DFT results

InSr5 (P21/c) was studied in r²SCAN, where its formation energy equals -0.21 eV atom⁻¹.

Within r²SCAN, PdSeY2 (Cmcm) is found to have a formation energy of -1.47 eV atom⁻¹.

Ni2RhZn6 (P-3m1) was studied in r²SCAN, where its formation energy equals -0.21 eV atom⁻¹.

Within r²SCAN, FeHfNiZr (F-43m) is found to have a formation energy of -0.21 eV atom⁻¹.

Within r²SCAN, BiFePt5 (P4/mmm) is found to have a formation energy of -0.20 eV atom⁻¹.

Within r²SCAN, ordered Cs0.5Rb0.5SbO2 (C2) is found to have a formation energy of -1.63 eV atom⁻¹.

Within r2SCAN+rVV10, AsLa4PSe2 (P2/m) is found to have a formation energy of -2.12 eV atom⁻¹.

Within r²SCAN, Ba9In3O2 (P-3m1) is found to have a formation energy of -1.07 eV atom⁻¹.

Within r2SCAN+U, BaCo2(AsO4)2 (R-3) is found to have a formation energy of -1.86 eV atom⁻¹.

Within r²SCAN, Ruddlesden-Popper Ca3O7Ti2 is found to have a formation energy of -3.42 eV atom⁻¹. In the lab, it shows a formation enthalpy of -3950.5 kJ/mol (298 K).

Cu2InAlTeSe3 (P1) was studied in PBEsol+D3(BJ) (remark: doubtful: it includes the strain energy of another functional's geometry), where its formation energy equals -0.34 eV atom⁻¹.

Within r²SCAN, AsCoS (Pmn21) is found to have a formation energy of -0.51 eV atom⁻¹.

ordered SrIr2In0.5Ga1.5 (P-4m2) was studied in r²SCAN, where its formation energy equals -0.56 eV atom⁻¹.

Mn3S12Sb4Sm2 (C2/m) was studied in PBEsol, where its formation energy equals -0.78 eV atom⁻¹.

Within r²SCAN, CGeSi6 (R3m) is found to have a formation energy of 0.23 eV atom⁻¹.

Br2Fr2K2O (I4/mmm) was studied in PBEsol, where its formation energy equals -1.52 eV atom⁻¹.